| Crystal | Space group | Theory | Remark | Result |
|---|---|---|---|---|
| Eu2PBr | R-3m, no. 166 | DFT-r2SCAN | - | volume of the conventional unit cell (hexagonal axes) 345.5 Å³; number of formula units Z 3 |
| intermetallic BaPtZn3 | Imma, no. 74 | DFT-r2SCAN | - | volume of the conventional unit cell 449.8 Å³; number of formula units Z 4 |
| calcium palladium antimonide (Ca3Pd4Sb2) | C2/m, no. 12 | DFT-r2SCAN | - | volume of the conventional unit cell 407.3 Å³; number of atoms in the cell 18; volume per atom 22.63 Å³ |
| CsSbSe2 | C2/c, no. 15 | DFT-r2SCAN | - | volume of the conventional unit cell 2599 Å³; number of atoms in the cell 64 |
| calcium magnesium telluride (Ca2MgTe3) | Cmcm, no. 63 | PET-OMAD-S (machine-learned potential) | - | volume of the conventional unit cell (Z = 4) 864.1 Å³; volume per atom 36.00 Å³ |
| rubidium copper zirconium chloride (RbCu2ZrCl8) | P-1, no. 2 | r2SCAN+U+rVV10 | - | volume of the conventional unit cell 316.7 Å³; number of formula units Z 1 |
| AgH3F4 | C2/m, no. 12 | r2SCAN+D4 | - | volume of the conventional unit cell (Z = 4) 391.0 Å³; volume per atom 12.22 Å³ |
| actinium aluminum nitride (AcAlN2) | P3_121, no. 152 | r2SCAN+rVV10 | - | volume of the conventional unit cell 186.6 Å³; number of atoms in the cell 12; volume per atom 15.55 Å³ |
| InSeI | C2/m, no. 12 | vdW-DF3-opt1 | doubtful: it relaxed to a cell whose proportions differ from the given one's by over 8% | volume of the conventional unit cell 400.5 Å³; number of formula units Z 4 |
| hafnium titanium nitride (HfTi3N4) | Pm-3m, no. 221 | DFT-r2SCAN | - | volume of the conventional unit cell 80.98 Å³; number of formula units Z 1; volume per atom 10.12 Å³ |
| copper gold germanide (Cu2Au2Ge) | C2/m, no. 12 | DFT-r2SCAN | - | volume of the conventional unit cell (10 atoms) 151.3 Å³ |
| lithium cobalt selenide (Li2CoSe2) | P-4m2, no. 115 | MACE-MPA-0 (machine-learned potential) | not the ground state | volume of the conventional unit cell 100.8 Å³; number of formula units Z 1 |
| Ba2SiF8 | C2/m, no. 12 | PBEsol+D3 | - | volume of the conventional unit cell 353.0 Å³; number of formula units Z 2 |
| ZrGe2SiO8 | C2, no. 5 | DFT-PBE | - | volume of the conventional unit cell 431.3 Å³; number of formula units Z 2 |
| ScBi2Se3SCl | Cm, no. 8 | DFT-PBEsol | - | volume of the conventional unit cell (Z = 2) 388.4 Å³ |
| LiAgTiF6 | P-31c | DFT-r2SCAN | - | volume of the conventional unit cell 237.1 Å³; number of formula units Z 2 |